DFT results

* Zr₃PdHg₄ in I4/mmm, no. 139: r2SCAN cell volume (16 atoms) 330.2 Å³